Simulation summary

Rb2Pb2USe6 (C2/m)
functional: r²SCAN+rVV10 shifted to the HSE06 gap
index of refraction at 589 nm for light polarized perpendicular to the ab-plane: 2.48
refractive index at 589 nm for light polarized along a: 3.25
refractive index for 589 nm light polarised parallel to the b-axis: 3.33

C18H4Cl4N4S4 (P-1)
functional: r²SCAN+rVV10 shifted to the HSE06 gap
n (λ = 589 nm, E at 26° to b): 1.68
n (λ = 589 nm, E at 27° to a): 2.15
RI at 589 nm (19° from the c axis): 5.37

K2CoCl2F2 (C2/m)
functional: r²SCAN+U shifted to the HSE06 gap
n (λ = 589 nm, E at 15° to a): 1.57
RI at 589 nm (16° from the c axis): 1.61
refractive index for 589 nm light polarised parallel to the b-axis: 1.63

Li6TlIrO6 (R-3m)
functional: r²SCAN shifted to the HSE06 gap
n(E ⊥ c) at 589 nm: 2.16
refractive index for 589 nm light polarised parallel to the c-axis: 2.93